Task: estimate the r2SCAN result for Ba2TbSbO6 in Fm-3m.
Answer: 11 component of the elastic stiffness tensor in Voigt notation 289 GPa, 12 component of the elastic stiffness tensor in Voigt notation 73.5 GPa and 44 component of the elastic stiffness tensor in Voigt notation 73.5 GPa

Q: What does r2SCAN give for Cu10MgO2(PO4)6 in P-1?
A: The effective mass of electrons at an angle of 11° to the crystallographic b axis is 31 mₑ.

Q: What does r2SCAN give for the (10-10) surface of U₂PdGa₃ intermetallic in P6₃/mmc, No. 194?
A: The work function Φ is 3.20 eV.

Task: estimate the r2SCAN result for Pt₄Sr₂Si₃Sb in P-4m2, No. 115.
Answer: interband ε2 at 0.5 eV 40, interband ε2 at 0.75 eV 34, interband ε2 at 1 eV 32, interband ε2 at 1.25 eV 31, interband ε2 at 1.5 eV 22 and interband ε2 at 2 eV 14

Task: estimate the r2SCAN result for the calcium platinum zinc silicide Ca₂Pt₃ZnSi₄ in P-4m2, No. 115.
Answer: bulk modulus 126 GPa

Task: estimate the r2SCAN result for VFeCoNi intermetallic in Pmmm, No. 47.
Answer: dNN(Fe–Co) 2.51 angstrom and dNN(V–Ni) 2.51 angstrom

Q: What does r2SCAN give for LaCu₂Au₄ intermetallic in Pna2₁, No. 33 (spin-paired calculation)?
A: The volume per atom is 18.4 Å³ per atom.

Q: What does r2SCAN with HSE06 band edges give for Ce on Ag's site in AgMg2InS4 in I-42m (remark: further charges may be stable)?
A: The unpaired-electron count n_unp at a net charge of +2 is 1 and the unpaired-electron count n_unp at a net charge of +1 is 2.

Task: estimate the HSE06 result for the barium lithium copper silicide BaLiCuSi in R3m, No. 160.
Answer: theoretical VBM–CBM gap 0.00 eV

Task: estimate the r2SCAN+rVV10 result for AgYTeSe in Cmm2, No. 35.
Answer: upper limit of the phonon spectrum 222 1/cm, highest zone-center longitudinal optical phonon frequency 222 1/cm, average phonon wavenumber 109 1/cm, ΘD from the first moment of the phonon DOS 209 K, max. phononic bandgap width 0 1/cm and zero-point vibrational energy (ZPVE) 20.2 meV per atom

Q: What does r2SCAN give for the titanium iron silicide TiFe₆Si₅ in Immm, No. 71?
A: The 11 component of the elastic stiffness tensor in Voigt notation is 493 GPa, the 12 component of the elastic stiffness tensor in Voigt notation is 150 GPa, the 13 component of the elastic stiffness tensor in Voigt notation is 167 GPa, the 22 component of the elastic stiffness tensor in Voigt notation is 516 GPa, the 23 component of the elastic stiffness tensor in Voigt notation is 146 GPa and the 33 component of the elastic stiffness tensor in Voigt notation is 485 GPa.

Q: What does r2SCAN give for Ag₂UO₁₀P₂ in C2/m, No. 12?
A: The max. atomic-sphere spin moment ms is 0.46 μ_B and the energy difference E_non-AM − EAM between the most stable non-altermagnetic and altermagnetic orders is -23 meV per magnetic atom.